Compound, Symmetry, Functional, Remark, Result
Zr5Hg, "P4/mmm, No. 123", GGA-PBEsol, -, unit-cell volume 130.5 Å³; number of formula units Z 1
MgHfPtGa, "F-43m, No. 216", r²SCAN, -, cell volume 276.5 Å³; number of formula units Z 4
YSc3AlInN6, "Pmm2, No. 25", GGA-PBEsol, -, unit-cell volume 139.2 Å³; number of formula units Z 1; volume per atom 11.60 Å³
SrNiInSn3, Cmcm, r²SCAN, -, unit cell volume 582.7 Å³; number of formula units Z 4
Mn2Mo, "Fmmm, No. 69", GAM, doubtful, volume of the conventional unit cell (Z = 4) 178.8 Å³
ZrRhPdAg, "Pmmm, No. 47", GGA-PBEsol, -, unit cell volume 63.55 Å³; number of atoms in the cell 4
Ag3HgZn, "P3m1, No. 156", r²SCAN, -, cell volume V 89.00 Å³; number of atoms in the cell 5
NiIrCu2, "C2/m, No. 12", r²SCAN, -, unit cell volume 96.08 Å³; number of formula units Z 2
GaAl2P3, "P3m1, No. 156", GGA-PBE, -, volume of the conventional unit cell (Z = 1) 126.3 Å³
KTaO3, "R-3, No. 148", SevenNet-0+D3(BJ) (machine-learned potential), -, "unit cell volume (hexagonal axes, 30 atoms) 458.2 Å³"
BaNi2Ga, P63/mmc, r²SCAN, -, volume of the conventional unit cell 166.6 Å³; number of formula units Z 2
HfZrMoNi, "P4mm, No. 99", HSE, -, unit cell volume 69.17 Å³; number of formula units Z 1
Au2SnO4, "P1, No. 1", r²SCAN+rVV10, -, volume of the unit cell (Z = 2) 195.3 Å³
Ca2(AsO4)Cl, "Pbcm, No. 57", r²SCAN, -, unit cell volume 493.8 Å³; number of formula units Z 4
Ag2MgSbS4, I-4, r²SCAN+rVV10, -, conventional cell volume (16 atoms) 387.7 Å³; volume per atom 24.23 Å³
MnGe2Cr2O6, "Pnnm, No. 58", PBE+U, -, unit cell volume (Z = 2) 282.7 Å³; volume per atom 12.85 Å³
Lu2C3N6, "R32, No. 155", GGA-PBEsol, -, "unit cell volume (hexagonal axes, 33 atoms) 495.4 Å³"
PF3, "Ama2, No. 40", DFT-LDA, -, volume of the unit cell (16 atoms) 241.1 Å³; volume per atom 15.07 Å³
α-B, R-3m, rMS-RPBEl, -, cell volume (hexagonal axes) 263.6 Å³; number of atoms in the cell 36
Rh, Fm-3m, rev-vdW-DF2, -, volume of the unit cell (4 atoms) 55.92 Å³
ZnSe, "Cmc2_1, No. 36", PBEsol+D3, -, cell volume V (8 atoms) 173.6 Å³
Pt2Au, "P-3m1, No. 164", GGA-PBE, -, conventional cell volume 48.94 Å³; number of formula units Z 1
InGa3As3Sb, P3m1, GGA-PBEsol, -, cell volume V (8 atoms) 204.5 Å³
ScNbAl4, "F-43m, No. 216", r²SCAN, -, unit cell volume 401.0 Å³; number of atoms in the cell 24